DFT results

Crystal; Symmetry; Case; Functional; Computed VBM–CBM gap [eV]; experiment
LaY3; Cmmm; -; r²SCAN; 0.00; -
C14H12Br2CoO6; C2/c; -; r2SCAN+rVV10; 1.42; -
Mg2Co5GeB2; P4/mbm; -; r²SCAN; 0.00; -
Cu2SiS3; Imm2; -; HSE06; 1.22; Cu2SiS3 (phase not stated): band gap = 2.56 eV
Sn5Pb4Si; Cm; -; HSE06; 0.00; -
WNb2S6; P-6m2; under an applied pressure of 2 GPa; mTASK; 0.00; -
Ba2Fe7O18; P-1; -; HSE06; 0.87; -
CaScAl6; P4/mmm; ε_biax = -3% in the (001) plane; r²SCAN; 0.00; -
ZnCoO(PO4); P-1; -; HSE06; 3.06; -
LiLuScTaO6; Pm; -; an optimally tuned hybrid with spin-orbit coupling; 6.47; -
C4H12I5N; C2/c; -; HSE06; 1.94; -
TlAg2CaF8; P2/m; -; HSE06; 0.22; -